First-principles data

1. non-crystalline (Ta2O5)0.95(Al2O3)0.05: r2SCAN+rVV10 (remark: a learned potential made the glass) phonon contribution to the entropy at 300 K 2.43 k_B per atom, zero-point vibrational energy (ZPVE) 72.4 meV per atom
2. Ni7PdSn8 in P-1: r2SCAN, harmonic, at constant volume r²SCAN-calculated harmonic lattice heat capacity Cv at 298 K 379 J/(mol K)
3. CaCo4In6 in I-42m: PBEsol+DMFT electronic heat capacity coefficient 58.95 mJ/(mol K²)
4. Fe2RhTi3 in P4/mmm: r2SCAN meta-GGA E_above_hull 0.0 meV per atom, cohesive energy (E_coh) 5.26 eV per atom, DOS at EF 0.44 per eV per atom, unenhanced Sommerfeld coefficient γ 6.24 mJ/(mol K²), ρ 7.21 g/cm^3
5. AuLaPdSn2 in P21/m: r2SCAN meta-GGA E_above_hull 0.0 meV per atom, cohesive energy (E_coh) 4.39 eV per atom, DOS at EF 0.37 per eV per atom, unenhanced Sommerfeld coefficient γ 4.35 mJ/(mol K²), ρ 9.63 g/cm^3, heat of formation with spin-orbit effects included -0.795 eV per atom
6. AgPd8Te2 in Cm: r2SCAN meta-GGA E_above_hull 40 meV per atom, cohesive energy (E_coh) 3.84 eV per atom, DOS at EF 0.51 per eV per atom, unenhanced Sommerfeld coefficient γ 13.3 mJ/(mol K²), ρ 10.77 g/cm^3, heat of formation with spin-orbit effects included -0.172 eV per atom
7. Ag2AlZn4 in R-3m: r2SCAN meta-GGA E_above_hull 117 meV per atom, cohesive energy (E_coh) 2.10 eV per atom, DOS at EF 0.32 per eV per atom, unenhanced Sommerfeld coefficient γ 5.25 mJ/(mol K²), ρ 7.55 g/cm^3
8. Ga4Sn in I4/mmm: r2SCAN meta-GGA E_above_hull 133 meV per atom, cohesive energy (E_coh) 2.79 eV per atom, DOS at EF 0.36 per eV per atom, unenhanced Sommerfeld coefficient γ 4.30 mJ/(mol K²), ρ 6.48 g/cm^3, heat of formation with spin-orbit effects included 0.135 eV per atom
9. BCoFe3Y in P6/mmm: r2SCAN meta-GGA E_above_hull 81 meV per atom, cohesive energy (E_coh) 5.01 eV per atom, DOS at EF 0.42 per eV per atom, unenhanced Sommerfeld coefficient γ 5.88 mJ/(mol K²), ρ 6.86 g/cm^3
10. AgCaLaPt in Amm2: r2SCAN meta-GGA E_above_hull 40 meV per atom, cohesive energy (E_coh) 4.39 eV per atom, DOS at EF 0.67 per eV per atom, unenhanced Sommerfeld coefficient γ 6.32 mJ/(mol K²), ρ 7.77 g/cm^3, heat of formation with spin-orbit effects included -0.728 eV per atom
11. aluminogermanate sodalite Al3Ge3INa4O12: r2SCAN meta-GGA S_vib at 50 K 51 J/(mol K), S_vib at 100 K 150 J/(mol K), S_vib at 200 K 336 J/(mol K), S_vib at 298 K 488 J/(mol K), S_vib at 600 K 821 J/(mol K), S_vib at 1000 K 1095 J/(mol K)
12. AuCu2Sc in I4/mmm: r2SCAN meta-GGA E_above_hull 85 meV per atom, cohesive energy (E_coh) 4.19 eV per atom, DOS at EF 0.36 per eV per atom, unenhanced Sommerfeld coefficient γ 3.44 mJ/(mol K²), ρ 10.14 g/cm^3, heat of formation with spin-orbit effects included -0.396 eV per atom